First-principles data

Q: What does DFT (PBEsol) give for Ni (space group Im-3m)?
A: The magnetic moment per atom is 0.55 μB/atom.
Experimentally, Ni (bcc, Im-3m) has a saturation moment per atom of 0.52 μB (film, grown on GaAs(100), thickness up to 3.5 nm).

Task: estimate the r2SCAN meta-GGA result for AgZrTiS4 (space group Imm2).
Answer: magnetic moment per atom 0.13 μB/atom

Task: estimate the r2SCAN+U result for CoAs2O6 (space group P-31m).
Answer: magnetic moment per atom 0.00 μB/atom

Task: estimate the r2SCAN meta-GGA result for Zn3Al24O40 (space group Cm).
Answer: magnetic moment per atom 0.03 μB/atom

Q: What does DFT-LDA give for CoAg3Cu2 (space group C2/m) (spins 120° spiral)?
A: The magnetic moment per atom is 0.00 μB/atom.

Task: estimate the r2SCAN meta-GGA result for Au3O2(CO3)2 (space group P2_1/c).
Answer: magnetic moment per atom 0.00 μB/atom

Task: estimate the r2SCAN meta-GGA result for SrZnB2O5 (space group C2).
Answer: magnetic moment per atom 0.00 μB/atom

Task: estimate the r2SCAN meta-GGA result for MnNiAl4 (space group I4_1/amd) (remark: the magnetic order is undecided).
Answer: magnetic moment per atom 0.00 μB/atom